{"formula": "Al12Ti", "sg": "Im-3", "xc": "r²SCAN", "plasma frequency [eV]": 4.17, "root mean square (RMS) electron velocity on the Fermi surface [×10⁵ m/s]": 4.18, "ρλ [×10⁻¹⁶ Ω m²]": 12.8}
{"formula": "Au2GaSc3", "sg": "P4/mmm", "xc": "r²SCAN", "plasma frequency [eV]": 4.18, "root mean square (RMS) electron velocity on the Fermi surface [×10⁵ m/s]": 4.82, "ρλ [×10⁻¹⁶ Ω m²]": 14.2, "min. plasma freq. [eV]": 3.55, "maximum plasma frequency [eV]": 4.47, "ρλ product along the best axis [×10⁻¹⁶ Ω m²]": 13.4}
{"formula": "RhY2Zn16", "sg": "R3m", "xc": "r²SCAN", "plasma frequency [eV]": 3.24, "root mean square (RMS) electron velocity on the Fermi surface [×10⁵ m/s]": 3.81, "ρλ [×10⁻¹⁶ Ω m²]": 20.0, "min. plasma freq. [eV]": 2.98, "maximum plasma frequency [eV]": 3.71, "ρλ product along the best axis [×10⁻¹⁶ Ω m²]": 15.8}
{"formula": "Rb3PbPu3Se8", "sg": "R-3m", "xc": "r2SCAN+rVV10", "plasma frequency [eV]": 0.23, "root mean square (RMS) electron velocity on the Fermi surface [×10⁵ m/s]": 0.33, "ρλ [×10⁻¹⁶ Ω m²]": 398, "min. plasma freq. [eV]": 0.04, "maximum plasma frequency [eV]": 0.28, "ρλ product along the best axis [×10⁻¹⁶ Ω m²]": 269}
{"formula": "ScY2Zn6", "sg": "P6/mmm", "xc": "r²SCAN", "plasma frequency [eV]": 5.08, "root mean square (RMS) electron velocity on the Fermi surface [×10⁵ m/s]": 5.92, "ρλ [×10⁻¹⁶ Ω m²]": 12.0, "min. plasma freq. [eV]": 4.33, "maximum plasma frequency [eV]": 6.32, "ρλ product along the best axis [×10⁻¹⁶ Ω m²]": 7.48}
{"formula": "Ag4Al2MgY", "sg": "R-3m", "xc": "r²SCAN", "plasma frequency [eV]": 5.89, "root mean square (RMS) electron velocity on the Fermi surface [×10⁵ m/s]": 7.73, "ρλ [×10⁻¹⁶ Ω m²]": 11.4, "min. plasma freq. [eV]": 5.84, "maximum plasma frequency [eV]": 5.92, "ρλ product along the best axis [×10⁻¹⁶ Ω m²]": 11.3}
{"formula": "ScRh5Zn4", "sg": "P4/mmm", "xc": "r²SCAN", "plasma frequency [eV]": 5.73, "root mean square (RMS) electron velocity on the Fermi surface [×10⁵ m/s]": 6.54, "ρλ [×10⁻¹⁶ Ω m²]": 10.1, "min. plasma freq. [eV]": 4.96, "maximum plasma frequency [eV]": 6.08, "ρλ product along the best axis [×10⁻¹⁶ Ω m²]": 8.89}
{"formula": "ScHfIr4Si2", "sg": "Amm2", "xc": "r²SCAN", "plasma frequency [eV]": 3.41, "root mean square (RMS) electron velocity on the Fermi surface [×10⁵ m/s]": 3.63, "ρλ [×10⁻¹⁶ Ω m²]": 16.6, "min. plasma freq. [eV]": 2.56, "maximum plasma frequency [eV]": 4.33, "ρλ product along the best axis [×10⁻¹⁶ Ω m²]": 11.7}
{"formula": "La3Mg7In2", "sg": "R-3m", "xc": "r²SCAN", "plasma frequency [eV]": 2.99, "root mean square (RMS) electron velocity on the Fermi surface [×10⁵ m/s]": 3.42, "ρλ [×10⁻¹⁶ Ω m²]": 20.2, "min. plasma freq. [eV]": 2.93, "maximum plasma frequency [eV]": 3.12, "ρλ product along the best axis [×10⁻¹⁶ Ω m²]": 18.7}
{"formula": "AsPd4Sb3Sr2", "sg": "P-4m2", "xc": "r²SCAN", "plasma frequency [eV]": 3.95, "root mean square (RMS) electron velocity on the Fermi surface [×10⁵ m/s]": 5.63, "ρλ [×10⁻¹⁶ Ω m²]": 19.9, "min. plasma freq. [eV]": 2.20, "maximum plasma frequency [eV]": 4.59, "ρλ product along the best axis [×10⁻¹⁶ Ω m²]": 15.1}
{"formula": "LaMg6Y5", "sg": "Cmmm", "xc": "r²SCAN", "plasma frequency [eV]": 2.72, "root mean square (RMS) electron velocity on the Fermi surface [×10⁵ m/s]": 2.69, "ρλ [×10⁻¹⁶ Ω m²]": 19.3, "min. plasma freq. [eV]": 2.43, "maximum plasma frequency [eV]": 2.94, "ρλ product along the best axis [×10⁻¹⁶ Ω m²]": 17.1}
{"formula": "C3Ti2V2", "sg": "C2/m", "xc": "r²SCAN", "plasma frequency [eV]": 3.42, "root mean square (RMS) electron velocity on the Fermi surface [×10⁵ m/s]": 3.54, "ρλ [×10⁻¹⁶ Ω m²]": 16.0, "min. plasma freq. [eV]": 2.66, "maximum plasma frequency [eV]": 4.10, "ρλ product along the best axis [×10⁻¹⁶ Ω m²]": 11.6}
{"formula": "Al5Co6Si", "sg": "Cmmm", "xc": "r²SCAN", "plasma frequency [eV]": 4.55, "root mean square (RMS) electron velocity on the Fermi surface [×10⁵ m/s]": 6.33, "ρλ [×10⁻¹⁶ Ω m²]": 15.6, "min. plasma freq. [eV]": 3.16, "maximum plasma frequency [eV]": 5.16, "ρλ product along the best axis [×10⁻¹⁶ Ω m²]": 11.7}
{"formula": "AgGaMgSc", "sg": "F-43m", "xc": "r²SCAN", "plasma frequency [eV]": 5.31, "root mean square (RMS) electron velocity on the Fermi surface [×10⁵ m/s]": 7.85, "ρλ [×10⁻¹⁶ Ω m²]": 13.8}
{"formula": "Ge2Pd3Pt", "sg": "Ibam", "xc": "r²SCAN", "plasma frequency [eV]": 2.85, "root mean square (RMS) electron velocity on the Fermi surface [×10⁵ m/s]": 5.13, "ρλ [×10⁻¹⁶ Ω m²]": 34.6, "min. plasma freq. [eV]": 2.35, "maximum plasma frequency [eV]": 3.12, "ρλ product along the best axis [×10⁻¹⁶ Ω m²]": 28.5}